crystal  symmetry  method  remark  result
antiperovskite CLa3Pb  -  r²SCAN+rVV10  -  total magnetic moment per formula unit 0.00 μB
CoPd3  P4/mmm  PBEsol  -  magnetic moment 2.89 μB per formula unit
AgAlP4Si2  I-42m  HSE06+D3  -  magnetic moment per formula unit 0.00 μB
LiInW2O8  C2/c  r²SCAN  -  total magnetic moment per formula unit 0.00 Bohr magnetons
Na2P2Sn  Pnma  r²SCAN+rVV10  -  total spin moment 0.00 μB/formula unit
Ba4KMg4Na7O32P8  P1  r²SCAN  -  magnetic moment 0.00 μB per formula unit
Ni3Pd  P63/mmc  SCAN  -  total spin moment 2.93 μB per formula unit
Cr2O19Ti7Tl2  C2/m  r²SCAN  another spin order may be lower  total spin moment per formula unit 5.67 μB
CrLa3O6S3W  P63/m  r²SCAN  -  magnetic moment 0.00 μB/formula unit
HeMnF3  I4/mcm  r²SCAN+U  -  net magnetic moment 4.0 μB/formula unit
sodium cobalt oxide (NaCoO2)  P4/nmm  HISS  not the ground state  total spin moment 4.0 μB per formula unit
BaDy2MnO5  Pnma  r²SCAN+U  4f moments left out  net moment per formula unit 0.00 μB
AlHf3N5  C2/m  r²SCAN  -  net moment per formula unit 0.00 μB
MnNi5  Cmmm  r²SCAN  -  total spin moment 7.00 μB per formula unit
CrSe8V3  R-3m  SCAN+rVV10  -  magnetic moment 5.44 μB/formula unit
Co3Mo2Ru7  Pm  r²SCAN+rVV10  another spin order may be lower  total magnetic moment per formula unit 3.1 μB
HfMo3O6  P-1  r²SCAN  -  total magnetic moment per formula unit 0.07 μB
Br3FeTl  Imma  r²SCAN+U+rVV10  -  net moment 0.00 μB/formula unit
Ag16Al7B8BiO32  I-4  HSE06  -  total magnetic moment per formula unit 0.00 μB
ThPt2Si2  P4/nmm  r²SCAN  -  total moment μ_tot 0.00 μB per formula unit
Ba2O3Pb  P321  r²SCAN+rVV10  -  total magnetic moment 0.00 μB per formula unit
Y-124 (Ba2YCu4O8)  Cmmm  B3LYP  -  total magnetic moment per formula unit 0.33 μB
Ba2O2Sc3Sn2  I4/mmm  r²SCAN  the magnetic order is undecided  net moment per formula unit 1.06 μB
CoLi4Mn3O8  C2/m  r²SCAN+U  the magnetic order is undecided  magnetic moment per formula unit 8.0 μB